Calculated properties

r²SCAN+rVV10 predicts that monoclinic Ni2Co3O8 (100) (space group C2/m) (4.4 Å thick film) (remark: doubtful: it includes the strain energy of another functional's geometry) has a surface energy σ of 1.2 J/m2.
r2SCAN gives monoclinic Y3GeOS (space group P21/m) a resistivity × MFP, worst axis of 58.9 ×10⁻¹⁶ Ω m².
r²SCAN+rVV10 predicts that cubic HgCs2GeCl6 (space group Fm-3m) has a Bader partial charge averaged over Cs sites of 0.88 e, a Bader partial charge averaged over Hg sites of 0.91 e, a Bader partial charge averaged over Ge sites of 1.22 e and a Bader partial charge averaged over Cl sites of -0.65 e.
r2SCAN predicts that Sc3RhGa3 (space group C2/m) has a CIE L* of 76, a CIELAB a* of 0.00, a CIE b* of 4 and a chroma C* of 4.